First-principles data

crystal; symmetry; system; theory; result; measured
MnZrSi; P-62m, #189; double counting: fixed, bands: pbesol, kelvin: 600; PBEsol+DMFT at 600 K with a fixed double counting, paramagnetic; "paramagnet's gap by DMFT 0.0 eV; paramagnet's largest lasting local moment along one axis by DMFT 2.17 μB; largest instantaneous local moment along one axis by DMFT 2.81 μB"; -
VTiLiC14S4; P1, #1; double counting: fixed, bands: pbesol, kelvin: 600; PBEsol+DMFT at 600 K with a fixed double counting, paramagnetic; "paramagnet's gap by DMFT 0.0 eV; mass enhancement by DMFT 1.93; electronic heat capacity coefficient γ by DMFT, per formula unit 14.9 mJ/(mol K²); paramagnet's largest lasting local moment along one axis by DMFT 1.04 μB; largest instantaneous local moment along one axis by DMFT 2.02 μB"; -
IrFe3Si4; R3, #146; -; r²SCAN+DMFT at 600 K with a fixed double counting, paramagnetic; "paramagnet's gap by DMFT 0.0 eV; instantaneous local moment by DMFT 1.613 μB; lasting local moment by DMFT 0.39 μB"; -
Ga2Mn; P-1, #2; double counting: fixed, bands: r2scan, kelvin: 600; r²SCAN+DMFT at 600 K with a fixed double counting, paramagnetic; "paramagnet's gap by DMFT 0.0 eV; paramagnet's largest lasting local moment along one axis by DMFT 2.40 μB; largest instantaneous local moment along one axis by DMFT 2.97 μB"; -
Cu3BaO4; P4/mmm, #123; double counting: following, kelvin: 600; PBEsol+DMFT at 600 K, paramagnetic; "paramagnet's gap by DMFT 1.4 eV; paramagnet's largest lasting local moment along one axis by DMFT 0.80 μB; largest instantaneous local moment along one axis by DMFT 0.93 μB"; -
BaCo5P3; Cmcm; -; r²SCAN+DMFT at 600 K with a fixed double counting, paramagnetic; "paramagnet's gap by DMFT 0.0 eV; mass enhancement by DMFT 1.49; electronic heat capacity coefficient γ by DMFT, per formula unit 35.4 mJ/(mol K²); largest instantaneous local moment along one axis by DMFT 1.39 μB; paramagnet's largest lasting local moment along one axis by DMFT 0.25 μB"; -
alpha-titanium aluminum carbide 312; -; -; r²SCAN+DMFT at 600 K with a fixed double counting, paramagnetic; "paramagnet's gap by DMFT 0.0 eV; mass enhancement by DMFT 1.10; instantaneous local moment by DMFT 1.517 μB; lasting local moment by DMFT 0.00 μB"; band gap = 0 eV (MAX phase, a metal, no gap)
PtCo2; P-3m1, #164; double counting: fixed, kelvin: 600; PBEsol+DMFT at 600 K with a fixed double counting, paramagnetic; "paramagnet's gap by DMFT 0.0 eV; mass enhancement by DMFT 2.60; electronic heat capacity coefficient γ by DMFT, per formula unit 57.0 mJ/(mol K²); paramagnet's largest lasting local moment along one axis by DMFT 1.10 μB; largest instantaneous local moment along one axis by DMFT 1.73 μB"; -
Rh3V5; P-4m2, #115; double counting: fixed, bands: r2scan, kelvin: 600; r²SCAN+DMFT at 600 K with a fixed double counting, paramagnetic; "paramagnet's gap by DMFT 0.0 eV; mass enhancement by DMFT 1.26; electronic heat capacity coefficient γ by DMFT, per formula unit 32.9 mJ/(mol K²); paramagnet's largest lasting local moment along one axis by DMFT 0.24 μB; largest instantaneous local moment along one axis by DMFT 1.85 μB"; -
Pd9NiNb2; I4/mmm, #139; u: 6.7, double counting: fixed, bands: r2scan, kelvin: 600; r²SCAN+DMFT at 600 K with U = 6.7 eV and a fixed double counting, paramagnetic; "paramagnet's gap by DMFT 0.0 eV; paramagnet's largest lasting local moment along one axis by DMFT 0.47 μB; largest instantaneous local moment along one axis by DMFT 1.77 μB"; -
MnTi11O4; P6_3/mmc, #194; double counting: fixed, bands: r2scan, kelvin: 600; r²SCAN+DMFT at 600 K with a fixed double counting, paramagnetic; "paramagnet's gap by DMFT 0.0 eV; lasting local moment by DMFT 2.05 μB; instantaneous local moment by DMFT 2.79 μB"; -
Ru2Ca2O7; Fd-3m, #227; double counting: fixed, bands: pbesol, kelvin: 600; PBEsol+DMFT at 600 K with a fixed double counting, paramagnetic; "paramagnet's gap by DMFT 0.0 eV; paramagnet's largest lasting local moment along one axis by DMFT 1.18 μB; largest instantaneous local moment along one axis by DMFT 1.99 μB"; -
FePt5; Cmmm; -; PBEsol+DMFT at 600 K with a fixed double counting, paramagnetic; "paramagnet's gap by DMFT 0.0 eV; instantaneous local moment by DMFT 3.066 μB; lasting local moment by DMFT 2.93 μB"; -
Ga2CuMn4Hf2C3; Cmcm, #63; double counting: fixed, bands: r2scan, kelvin: 600; r²SCAN+DMFT at 600 K with a fixed double counting, paramagnetic; "paramagnet's gap by DMFT 0.0 eV; paramagnet's largest lasting local moment along one axis by DMFT 0.60 μB; largest instantaneous local moment along one axis by DMFT 2.02 μB"; -
Ni6AlSi; P4/mmm; -; r²SCAN+DMFT at 600 K with a fixed double counting, paramagnetic; "paramagnet's gap by DMFT 0.0 eV; mass enhancement by DMFT 1.47; largest instantaneous local moment along one axis by DMFT 0.98 μB; paramagnet's largest lasting local moment along one axis by DMFT 0.10 μB"; -
Mn2SiC; P6_3/mmc, #194; j: 0.48, double counting: fixed, bands: pbesol, kelvin: 600; PBEsol+DMFT at 600 K with J = 0.48 eV and a fixed double counting, paramagnetic; "paramagnet's gap by DMFT 0.0 eV; mass enhancement by DMFT 1.80; electronic heat capacity coefficient γ by DMFT, per formula unit 39.2 mJ/(mol K²); paramagnet's largest lasting local moment along one axis by DMFT 0.72 μB; largest instantaneous local moment along one axis by DMFT 1.91 μB"; -
Nb10C7; C2/m; -; PBEsol+DMFT at 600 K with a fixed double counting, paramagnetic; "paramagnet's gap by DMFT 0.0 eV; mass enhancement by DMFT 1.09; electronic heat capacity coefficient γ by DMFT, per formula unit 15.6 mJ/(mol K²); largest instantaneous local moment along one axis by DMFT 1.69 μB; paramagnet's largest lasting local moment along one axis by DMFT 0.08 μB"; -
TiLa2N3; Immm, #71; -; PBEsol+DMFT at 600 K with a fixed double counting, paramagnetic; "paramagnet's gap by DMFT 0.0 eV; mass enhancement by DMFT 1.14; electronic heat capacity coefficient γ by DMFT, per formula unit 2.2 mJ/(mol K²); largest instantaneous local moment along one axis by DMFT 1.42 μB; paramagnet's largest lasting local moment along one axis by DMFT 0.11 μB"; -
TiNbVAl; F-43m; double counting: fixed, bands: r2scan, kelvin: 600; r²SCAN+DMFT at 600 K with a fixed double counting, paramagnetic; "paramagnet's gap by DMFT 0.0 eV; mass enhancement by DMFT 1.26; electronic heat capacity coefficient γ by DMFT, per formula unit 12.6 mJ/(mol K²); paramagnet's largest lasting local moment along one axis by DMFT 0.40 μB; largest instantaneous local moment along one axis by DMFT 1.94 μB"; -
L21 CrCo2Ge; -; double counting: fixed, bands: pbesol, kelvin: 600; PBEsol+DMFT at 600 K with a fixed double counting, paramagnetic; "paramagnet's gap by DMFT 0.0 eV; lasting local moment by DMFT 2.90 μB; instantaneous local moment by DMFT 3.27 μB"; -
GaFe2; Pnma, #62; -; r²SCAN+DMFT at 600 K with a fixed double counting, paramagnetic; "paramagnet's gap by DMFT 0.0 eV; largest instantaneous local moment along one axis by DMFT 2.34 μB; paramagnet's largest lasting local moment along one axis by DMFT 1.81 μB"; -
Fe3La2Si4; Cmcm, #63; double counting: fixed, bands: pbesol, kelvin: 600; PBEsol+DMFT at 600 K with a fixed double counting, paramagnetic; "paramagnet's gap by DMFT 0.0 eV; mass enhancement by DMFT 1.75; electronic heat capacity coefficient γ by DMFT, per formula unit 38.6 mJ/(mol K²); paramagnet's largest lasting local moment along one axis by DMFT 0.79 μB; largest instantaneous local moment along one axis by DMFT 1.93 μB"; -
Pd13Co2Ti3Hf2; P4/mmm, #123; double counting: fixed, bands: pbesol, kelvin: 600; PBEsol+DMFT at 600 K with a fixed double counting, paramagnetic; "paramagnet's gap by DMFT 0.0 eV; mass enhancement by DMFT 2.05; electronic heat capacity coefficient γ by DMFT, per formula unit 52.8 mJ/(mol K²); paramagnet's largest lasting local moment along one axis by DMFT 0.73 μB; largest instantaneous local moment along one axis by DMFT 1.62 μB"; -
GaCr2Ti2C3; P6_3/mmc, #194; double counting: fixed, bands: pbesol, kelvin: 600; PBEsol+DMFT at 600 K with a fixed double counting, paramagnetic; "paramagnet's gap by DMFT 0.0 eV; mass enhancement by DMFT 2.08; electronic heat capacity coefficient γ by DMFT, per formula unit 26.5 mJ/(mol K²); paramagnet's largest lasting local moment along one axis by DMFT 1.02 μB; largest instantaneous local moment along one axis by DMFT 2.18 μB"; -